Formula  Symmetry  Theory  Result
Ir1 Mg1 Ru1 Ta1  No. 216  vdW-DF3-opt2  unit cell volume 242.4 Å³; number of formula units Z 4
Ge5Si3  P3m1  GFN1-xTB (tight binding)  unit cell volume (8 atoms) 187.0 Å³; volume per atom 23.37 Å³
Cu1 F6 Hg1 Li2  No. 14  r2SCAN+U  unit cell volume 229.6 Å³; number of formula units Z 2; volume per atom 11.48 Å³
LaSc4Ag5  P4/mmm  r2SCAN meta-GGA  cell volume (10 atoms) 212.1 Å³
KAgTeO3  R3c  r2SCAN+rVV10  cell volume (hexagonal axes) 626.4 Å³; number of atoms in the cell 36
Al5 As1 Te4  No. 71  HSE06 hybrid DFT  volume of the unit cell 462.9 Å³; number of atoms in the cell 20
Ga1 Ge1 H1 Sr1  No. 156  MACE-MPA-0 (machine-learned potential)  unit cell volume 76.73 Å³; number of atoms in the cell 4
ScAlN2  R-3m  PBE0  cell volume V (hexagonal axes, 12 atoms) 117.3 Å³; volume per atom 9.776 Å³